Computed values

crystal	symmetry	method	volume of the conventional unit cell [Å³]	number of atoms in the cell
CsRbSnI6	F-43m	LDA	1383	36